Calculated properties

| crystal | symmetry | system | functional | remark | result |
|---|---|---|---|---|---|
| Sc-Mg-Al compound Sc2Mg3Al3 | P-6m2, no. 187 | - | r2SCAN | - | average Bader charge of Sc 1.18 e; average Bader charge of Mg 1.28 e; average Bader charge of Al -1.77 e |
| ordered In0.5Al0.25Ga0.25Se | I-42m, no. 121 | - | r2SCAN | - | mean density of states in a window of roughly ±0.4 eV centred on EF 0.115 states/eV per atom; largest normal-mode wavenumber at the simulation cell's Brillouin-zone center 392.9 cm-1; formation energy referenced to the I4/mcm phases of InGaSe2 and InAlSe2 1.152 meV per atom |
| Sc2Ti4Ge3N3 | C2/c, no. 15 | - | r2SCAN | - | 4p-projected electron count per Ge site in the occupied bands 2.9; occupied Ge 4p band centre relative to EF -3.40 eV; 2p-projected electron count per N site in the occupied bands 4.1; occupied N 2p band centre relative to EF -5.29 eV |
| Pd-Ni-Zn compound Pd2NiZn | Fm-3m, no. 225 | neutral nickel-on-palladium antisite, 32-site supercell | PBEsol | - | total magnetic moment per cell 4.623 μB; maximum atom-resolved spin moment 0.483 μB |
| Mg2CdHg4Te7 | R3m | - | PBEsol | - | softest optical mode frequency at q = 0 (negative if unstable) 12.99 cm-1 |
| ZnCO3 | Pnma, no. 62 | - | r2SCAN | - | calculated Eg (direct) 4.50 eV |
| Ra2ZnSeO6 | Fm-3m, no. 225 | - | HISS | without LO-TO splitting | highest-frequency Γ mode without LO–TO splitting 691 cm-1 |
| RuPd4Al5 | P4/mmm | - | r2SCAN | - | ε″ (interband, 0.5 eV) 50; ε″ (interband, 0.75 eV) 34; ε″ (interband, 1 eV) 27; ε″ (interband, 1.25 eV) 19; ε″ (interband, 1.5 eV) 11; ε″ (interband, 2 eV) 7.3 |
| CaLa4Cu6S10 (calcium lanthanum copper sulfide) | P-1, no. 2 | conduction electrons | r2SCAN + spin-orbit coupling | - | thermoelectric power at 300 K and a carrier density of 1e+18 cm⁻³ -616 μV K⁻¹; thermoelectric power at 300 K and a carrier density of 1e+19 cm⁻³ -419 μV K⁻¹; thermoelectric power at 300 K and a carrier density of 1e+20 cm⁻³ -232 μV K⁻¹; thermoelectric power at 300 K and a carrier density of 1e+21 cm⁻³ -85 μV K⁻¹ |
| Ba-Mg-Pd-Al compound BaMgPdAl | R3m, no. 160 | - | r2SCAN | - | partial DOS of Ba 5d states at EF per eV and Ba atom 1.06; partial DOS of Pd 4d states at EF per eV and Pd atom 0.24; partial DOS of Al 3p states at EF per eV and Al atom 0.88 |
| RePd2PtO6 (rhenium palladium platinum oxide) | Cmmm, no. 65 | - | PET-OMat-S (machine-learned potential) | doubtful: it relaxed to a cell whose proportions differ from the given one's by over 8%; without LO-TO splitting | highest-frequency Γ mode without LO–TO splitting 585 cm-1 |
| KSbH2Br8 | P-1, no. 2 | - | r2SCAN+rVV10 shifted to the HSE06 gap | - | refractive index extrapolated to infinite wavelength 1.97; clamped-ion dielectric permittivity ε(∞) 3.90; n(589 nm) 2.28; long-wavelength Δn 0.116; refractive-index anisotropy at 589 nm 0.230; E_onset (direct absorption, α = 1/μm) 1.99 eV |